First-principles data

B2 AlNi (under +3% shear between [110] and [001]) was studied in DFT-LDA, where its DOS near E$_{F}$ (about ±0.2 eV) equals 0.398 states/eV per atom, its Fermi-surface average of v$_{F}$ equals 7.178 10⁵ m/s, its elastic strain energy equals 4.500 meV atom⁻¹ and its shear stress component equals 4.226 GPa. Within r2SCAN-L, HfTiCAs [#186] (using the TiNbCAs cell parameters) is found to have a DOS near E$_{F}$ (about ±0.2 eV) of 0.583 states/eV per atom. GaCu$_{2}$Fe [#225] (P = 6 GPa) was studied in LAK, where its DOS near E$_{F}$ (about ±0.2 eV) equals 0.583 states/eV per atom, its Fermi-surface average of v$_{F}$ equals 4.561 10⁵ m/s, its degree of spin polarisation around E$_{F}$ equals -60.37 % and its largest atomic spin magnetic moment equals 3.207 μB. Within DFT (PBEsol), GaIn$_{4}$PSb$_{4}$ [#160] is found to have a DOS near E$_{F}$ (about ±0.2 eV) of 0.092 states/eV per atom, a Voigt–Reuss–Hill shear modulus of 20.58 GPa, a Young's modulus E in the Hill approximation of 53.72 GPa, an elastic stiffness c11 of 73.42 GPa, an elastic stiffness c12 of 32.45 GPa and an elastic stiffness c13 of 28.60 GPa. Nb3MoRu2 [P4/mmm] (+1.5% uniaxial strain along [001]) was studied in MS0 (remark: doubtful: the k-mesh, or the interpolation on it, may be too coarse), where its DOS near E$_{F}$ (about ±0.2 eV) equals 0.698 states/eV per atom. Within rMS-RPBEl, Au$_{2}$InSb [#6] is found to have a DOS near E$_{F}$ (about ±0.2 eV) of 0.397 states/eV per atom and a Fermi-surface average of v$_{F}$ of 9.283 10⁵ m/s. Si$_{3}$GeSn$_{2}$ [#156] (-0.75% (0001) biaxial strain) was studied in vdW-DF3-opt2, where its DOS near E$_{F}$ (about ±0.2 eV) equals 0.028 states/eV per atom, its elastic strain energy equals 1.405 meV atom⁻¹ and its average in-plane normal stress (+ tensile, − compressive) equals -1.083 GPa. Ru$_{2}$LaSi$_{2}$N [#139] (uniaxial [110] strain of +3%, laterally clamped) was studied in r2SCAN+SOC, where its DOS near E$_{F}$ (about ±0.2 eV) equals 0.227 states/eV per atom, its elastic strain energy equals 11.76 meV atom⁻¹ and its uniaxial tensile stress (negative in compression) equals 7.656 GPa. TiScSrBaO$_{6}$ [#216] was studied in revTPSS, where its DOS near E$_{F}$ (about ±0.2 eV) equals 0.595 states/eV per atom. Within r2SCAN meta-GGA, Ru$_{2}$Hf$_{2}$SiGe$_{3}$ [#38] is found to have a DOS near E$_{F}$ (about ±0.2 eV) of 0.294 states/eV per atom. Within DFT-LDA, Sc$_{2}$C [#164] is found to have a DOS near E$_{F}$ (about ±0.2 eV) of 0.936 states/eV per atom and a Fermi-surface average of v$_{F}$ of 2.085 10⁵ m/s. Within r2SCAN+D3(BJ), 1T-TiSe2 [P-3m1] (-0.75% uniaxial strain along [11-20]) is found to have a DOS near E$_{F}$ (about ±0.2 eV) of 0.226 states/eV per atom, a Fermi-surface average of v$_{F}$ of 3.337 10⁵ m/s, an elastic strain energy of 0.525 meV atom⁻¹ and a uniaxial tensile stress (negative in compression) of -0.872 GPa. Within DFT (PBEsol), Rh$_{4}$VMg$_{3}$ [#166] is found to have a DOS near E$_{F}$ (about ±0.2 eV) of 0.436 states/eV per atom, a Voigt–Reuss–Hill shear modulus of 75.15 GPa, a Young's modulus E in the Hill approximation of 194.2 GPa, an elastic stiffness c11 of 257.6 GPa, an elastic stiffness c12 of 107.5 GPa and an elastic stiffness c13 of 98.08 GPa. CdRh$_{7}$ [#225] was studied in WC, where its DOS near E$_{F}$ (about ±0.2 eV) equals 1.250 states/eV per atom. Ca3InO [Pm-3m] was studied in r2SCAN meta-GGA, where its DOS near E$_{F}$ (about ±0.2 eV) equals 0.631 states/eV per atom. Within DFT (PBEsol), Y3PdZn2 [P4/mmm] is found to have a DOS near E$_{F}$ (about ±0.2 eV) of 0.690 states/eV per atom, a Voigt–Reuss–Hill shear modulus of 37.48 GPa, a Young's modulus E in the Hill approximation of 96.63 GPa, an elastic stiffness c11 of 120.0 GPa, an elastic stiffness c12 of 57.64 GPa and an elastic stiffness c13 of 56.11 GPa.